hexagonal Cs₆MnTe₄ [#186] was studied in r2SCAN+rVV10, where its depth of the opposite-spin VBM below the overall VBM equals 0.20 eV and its opposite-spin conduction band edge above the CBM equals 0.12 eV. cubic CuAlCr₄Se₈ [#216] was studied in DFT-r2SCAN, where its depth of the opposite-spin VBM below the overall VBM equals 0.00 eV and its opposite-spin conduction band edge above the CBM equals 0.17 eV. triclinic Zn₂Mn(PO₄)₂ [#2] was studied in r2SCAN+U, where its depth of the opposite-spin VBM below the overall VBM equals 1.07 eV and its opposite-spin conduction band edge above the CBM equals 0.06 eV. Within r2SCAN+U, cubic MnPuF₆ [#225] is found to have a depth of the opposite-spin VBM below the overall VBM of 3.26 eV and an opposite-spin conduction band edge above the CBM of 1.31 eV. InCrVCl6 [P312] was studied in r2SCAN+U+rVV10, where its depth of the opposite-spin VBM below the overall VBM equals 0.74 eV and its opposite-spin conduction band edge above the CBM equals 1.42 eV. NpSeBr9 [P21/m] was studied in r2SCAN+rVV10, where its depth of the opposite-spin VBM below the overall VBM equals 0.40 eV and its opposite-spin conduction band edge above the CBM equals 0.86 eV. Within r2SCAN+rVV10, monoclinic PuI₂Br₆ [#15] is found to have a depth of the opposite-spin VBM below the overall VBM of 0.00 eV and an opposite-spin conduction band edge above the CBM of 1.34 eV. cubic AgRhF₆ [#225] was studied in DFT-r2SCAN, where its depth of the opposite-spin VBM below the overall VBM equals 0.05 eV and its opposite-spin conduction band edge above the CBM equals 1.63 eV.